DFT results

| formula | symmetry | case | method | remark | result |
|---|---|---|---|---|---|
| CaCdSi2P4 | Pc | (210) surface | r2SCAN meta-GGA | - | surface formation energy 0.66 J/m2 |
| zircon-type YAsO4 | I41/amd | temp. 300 K | r2SCAN meta-GGA | - | intragrain lattice thermal conductivity along a for a grain size of 100 nm 7.3 W m-1 K-1; lattice thermal conductivity along the b axis within a single 100 nm grain 7.3 W m-1 K-1; intragranular κ_lat along the c axis (grain size 100 nm) 12 W m-1 K-1 |
| K2IrF6 | P-3m1 | - | r2SCAN meta-GGA | - | mean K on-site force constant 32 N/m; mean Ir on-site force constant 821 N/m; mean F on-site force constant 120 N/m |
| K4InBrCl4 | Cm | (001) plane strained biaxially by +2.4%, remaining dimensions unchanged | AM05 | - | harmonic average of the effective mass of holes over crystal directions 1.090 m_e |
| Hf6CO | C2/m | - | r2SCAN meta-GGA | - | imaginary part of the dielectric constant due to interband transitions at 0.5 eV 42; imaginary part of the dielectric constant due to interband transitions at 0.75 eV 30; imaginary part of the dielectric constant due to interband transitions at 1 eV 29; imaginary part of the dielectric constant due to interband transitions at 1.25 eV 29; imaginary part of the dielectric constant due to interband transitions at 1.5 eV 25; imaginary part of the dielectric constant due to interband transitions at 2 eV 20 |
| TiRuIrAl | F-43m | - | r2SCAN meta-GGA | - | shear modulus μ 149 GPa; modulus of elasticity 372 GPa |
| BaLa2O4 | C2/c | - | r2SCAN meta-GGA | - | mean Bader basin volume V_Bader of Ba 27.5 Å3; mean Bader basin volume V_Bader of La 19.7 Å3; mean Bader basin volume V_Bader of O 18.1 Å3 |
| HgAlTlSnBr4 | Cm | - | HSEsol | - | calculated bandgap 0.84 eV |
| Mg2FeRh4Sn | P4/mmm | - | r2SCAN meta-GGA | - | magnitude of the Fe spin magnetic moment with spin-orbit coupling 3.54 Bohr magnetons; magnitude of the Rh spin magnetic moment with spin-orbit coupling 0.36 Bohr magnetons; total spin mag. moment incl. SO coupling 4.67 μB per formula unit |
| FrCu3SeS | P3m1 | - | r2SCAN+rVV10 shifted to the HSE06 gap | - | calculated absorption edge offset above E_g 0.02 eV; photon energy hν at the 10 per micron onset of direct absorption 2.80 eV; direct optical absorption coefficient α at λ = 589 nm 0.00 per μm; η_max of an ideal 0.5 μm thick solar cell (direct transitions only) 9.5 % |
| CsK4CuO2S | P4/mmm | - | DFT (PBEsol) | - | mean atomic volume 27.6 Å3/atom |
| Ga2Al2AsBi3 | P3m1 | on the lattice of Ga2Al2AsSb3 | DFT (PBEsol) | - | minimum optical phonon frequency ω_min at the Γ point (imaginary modes negative) 16.77 cm^-1 |
| La2SiO5 | C2/c | (10-1) slab, top layer half a layer of O, then O | r2SCAN meta-GGA | - | surface formation energy 0.93 J/m2 |
| Zr2TlIn | P4/mmm | - | r2SCAN meta-GGA | - | K_0 99 GPa |
| CeCoGa | C2/m | - | r2SCAN meta-GGA | - | imaginary part of the dielectric constant due to interband transitions at 0.5 eV 33; imaginary part of the dielectric constant due to interband transitions at 0.75 eV 33; imaginary part of the dielectric constant due to interband transitions at 1 eV 33; imaginary part of the dielectric constant due to interband transitions at 1.25 eV 29; imaginary part of the dielectric constant due to interband transitions at 1.5 eV 24; imaginary part of the dielectric constant due to interband transitions at 2 eV 20 |
| GaAlNAs | P2221 | - | rSCAN | doubtful: the average over energy may be far from the value at the Fermi level itself, and can even change the other way | density of states within about 0.2 eV of the Fermi energy 0.148 states/eV per atom |
| Sr2Pd3ZnSi4 | P-4m2 | - | r2SCAN meta-GGA | - | mean atomic volume 18.6 Å3/atom |
| K2La6OsI12 | P21/c | 189Os Mössbauer spectrum | r2SCAN+rVV10 | - | osmium isomer shift δ_IS (rel. to Ir-189 source) -3.08 mm/s |
| Ti2Nb3Sn2 | C2/m | - | r2SCAN meta-GGA | - | DOS(E_F) (with SOC) 0.77 per eV per atom |
| Au4GaSb | P-1 | - | r2SCAN meta-GGA | - | DOS(E_F) (with SOC) 0.35 per eV per atom |
| Y3Mg3RhPtCu | P-6 | - | r2SCAN meta-GGA | - | shear modulus μ 24.3 GPa; modulus of elasticity 66.1 GPa; Poisson's ratio (μ) 0.36; D_calc 6.18 g/cm³; incompressibility K 79.6 GPa; universal anisotropic index 0.48 |
| Zr4AuAlN2 | P-6m2 | - | r2SCAN meta-GGA | - | magnitude of C_Q(N) 0.217 MHz; highest N NQR frequency 0.163 MHz |
| BiGeS4 | P21212 | - | r2SCAN meta-GGA | - | mean atomic volume 26.8 Å3/atom |
| NdAu2In | Fm-3m | - | r2SCAN meta-GGA | - | volume-normalized absorption cross section of a small nanosphere in water (400–700 nm) 27 μm²/μm³; volume-normalized absorption cross section of a small nanosphere in water (700–1350 nm) 3.1 μm²/μm³ |